Calculated properties

Within r2SCAN + spin-orbit coupling, holes in the valence band of NbP₂S₈ [Cmce] (remark: The undoped crystal's own electrons and holes change the coefficient by 10 μV/K or more up to 10¹⁸ per cm³ at 900 K, and the second set's often at heavier doping and lower temperature too. Those values hang on the gap, and on giving electrons and holes the same relaxation time. r2SCAN usually makes a gap too narrow. HSE06 gives these bands a gap of 2.25 eV; The holes are so heavy that they may hop rather than move in bands, which the calculation assumes) is found to have a thermoelectric power at room temperature and a carrier density of 1e+18 cm⁻³ of 708 μV/K, a thermoelectric power at room temperature and a carrier density of 1e+19 cm⁻³ of 509 μV/K, a thermoelectric power at room temperature and a carrier density of 1e+20 cm⁻³ of 309 μV/K and a thermoelectric power at room temperature and a carrier density of 1e+21 cm⁻³ of 92 μV/K.
Within DFT-r2SCAN, double perovskite Ca₂O₆SbSc is found to have a vibrational free energy F_vib at T = 50 K of 65 meV/atom, a vibrational free energy F_vib at T = 100 K of 64 meV/atom, a vibrational free energy F_vib at T = 200 K of 56 meV/atom, a vibrational free energy F_vib at T = 298 K of 41 meV/atom, a vibrational free energy F_vib at T = 600 K of -43 meV/atom and a vibrational free energy F_vib at T = 1000 K of -210 meV/atom.
Within DFT-r2SCAN, CoSiTa₄ [P4/mcc] is found to have a plasma frequency of 2.39 eV, a r.m.s. Fermi speed of 2.18 ×10⁵ m/s, a product of electrical resistivity ρ and carrier mean free path λ of 21.9 ×10⁻¹⁶ Ω m², a lowest free-carrier plasma energy of 2.16 eV, a plasma frequency along the direction where it is highest of 2.79 eV and a product of resistivity and electron mean free path along the most favourable axis of 19.9 ×10⁻¹⁶ Ω m².
Within DFT-r2SCAN, Nb₁₂O₂₉ [C2/m] is found to have a saturation magnetic polarisation Js of 0.029 T and a degree of spin polarisation at the Fermi energy of 57 %.
ErFeO₃ [Pnma] was studied in BLYP (remark: in its own antiferromagnetic order; 4f moments left out), where its net spin moment equals 0.00 μB per atom.
Within r2SCAN+U+rVV10, CdCl₈Co₂Cs [P1̄] is found to have a chlorine 3p occupation number per atom of 5.6 and a normalized first moment of the occupied Cl 3p projected density of states about the VBM of -1.84 eV.
Within r2SCAN+rVV10 with HSE06 band edges, a RuO₂ (101) (P4₂/mnm)/MoSe₂ (0001) (P6₃/mmc) Schottky contact (remark: this method failed a lab check: a barrier's change between two metals on one substrate) is found to have a φBn of 1.14 eV and a φBp of 0.26 eV.
Within r2SCAN+rVV10, Cu₂I₄Te [I4/m] is found to have a me* of 0.89 mₑ.